Calculated properties

crystal & symmetry & case & theory & remark & E$_f$ [eV/atom] & experiment \\
\hline
InSnTe & R$\bar{3}$m, #166 & nanosheet, 1 layer & PET-OMAD-S+D3(BJ) (machine-learned potential) & - & -0.04 & - \\
Cu$_2$Hg$_4$Al$_2$TeSe$_7$ & Pm, #6 & - & PET-OMat-S (machine-learned potential) & - & -0.38 & - \\
La$_2$Rh & Cmcm, #63 & - & r²SCAN & - & -0.58 & - \\
NiSbS & P213 & - & r²SCAN & - & -0.35 & - \\
BaSrTa2O7 & Immm & - & r²SCAN & - & -3.33 & - \\
UPu$_2$HfN$_4$ & P2/m, #10 & - & r²SCAN & - & -1.71 & - \\
ScTiCu & P4/nmm, #129 & - & r²SCAN & - & -0.10 & - \\
Ba$_2$MgSn$_7$ & P$\bar{4}$m2, #115 & - & r²SCAN & - & -0.35 & - \\
epsilon-TaN & P$\bar{6}$2m, #189 & - & r²SCAN & - & -1.37 & TaN (phase not stated): formation enthalpy = -252.3 kJ/mol, or -1.307 eV/atom (298 K) \\
SrAg2SiSe4 & I-42m & - & r²SCAN & - & -0.87 & - \\
monoclinic Rb$_2$MoO$_4$ & - & - & r²SCAN & - & -2.27 & formation enthalpy = -1493.7 kJ/mol, or -2.2116 eV/atom \\
Sc$_2$Zr$_3$N$_4$ & P$\bar{3}$m1, #164 & - & r²SCAN & - & -1.85 & - \\
BeSiN$_2$ & P$\bar{4}$m2, #115 & - & r2SCAN+rVV10 & - & -1.45 & - \\
BaAg2Au3 & Cmcm & - & r²SCAN & - & -0.41 & - \\
tetradymite (Bi$_2$STe$_2$) & R$\bar{3}$m, #166 & - & SCAN & doubtful: it includes the strain energy of another functional's geometry & -0.22 & - \\
CsBC & P$\bar{6}$m2, #187 & - & RPA@r2SCAN & doubtful: it includes the strain energy of another functional's geometry & 0.65 & - \\
WV3P4 & Pm & - & PBEsol & - & -0.82 & - \\
Rb$_2$Pu$_2$O$_7$ & Imma, #74 & - & r²SCAN & - & -2.59 & - \\
AsTeF & P-1 & - & r2SCAN+rVV10 & - & -1.01 & - \\
Na2ICl & R-3m & - & r2SCAN+rVV10 & - & -1.77 & - \\
SnP$_2$O$_3$Cl$_8$ & P$\bar{1}$, #2 & - & r2SCAN+rVV10 & - & -1.43 & - \\
SrAl$_2$S$_4$ & I422, #97 & - & WC & - & -1.49 & - \\
IrSe$_2$ & Pnma, #62 & - & r2SCANh & - & -0.47 & - \\
MgPt$_4$In$_3$ & I4/mmm, #139 & - & r²SCAN & - & -0.61 & - \\